Calculated properties

Crystal, Symmetry, Method, Result
BaCuAl2, "Cmcm, orthorhombic", r2SCAN, plasma energy 4.2 eV; root mean square Fermi speed 0.58 ×10⁶ m/s; states of both spins at Fermi level 0.47 per eV per atom; electron phonon coupling lambda 0.43; transport electron phonon coupling 0.42; phonon energy below which half of the transport coupling lies 17 meV
WGe2, "Pnma, orthorhombic", PBEsol + spin-orbit coupling, plasma energy 1.5 eV; root mean square Fermi speed 0.31 ×10⁶ m/s; states of both spins at Fermi level 0.15 per eV per atom; electron phonon coupling lambda 0.10; transport electron phonon coupling 0.10; phonon energy below which half of the transport coupling lies 22 meV
NdNiSn, "Pnma, orthorhombic", r2SCAN, plasma energy 2.8 eV; root mean square Fermi speed 0.29 ×10⁶ m/s; states of both spins at Fermi level 0.82 per eV per atom; electron phonon coupling lambda 0.53; transport electron phonon coupling 0.55; phonon energy below which half of the transport coupling lies 11 meV
HoRh2B2C, "I4/mmm, tetragonal", r2SCAN, plasma energy (a) 4.9 eV; plasma energy (c) 4.4 eV
ThCu2, "P6/mmm, hexagonal", r2SCAN, plasma energy 4.8 eV; root mean square Fermi speed 0.52 ×10⁶ m/s; states of both spins at Fermi level 0.61 per eV per atom; electron phonon coupling lambda 0.48; transport electron phonon coupling 0.49; phonon energy below which half of the transport coupling lies 10 meV
SrAg, Pnma, r2SCAN, plasma energy 3.5 eV; root mean square Fermi speed 0.52 ×10⁶ m/s; coupling weighted logarithmic mean phonon energy 8.5 meV; coupling weighted root mean square phonon energy 9.9 meV; lambda times mean square phonon energy 20 meV²; phonon energy below which half of lambda lies 9.3 meV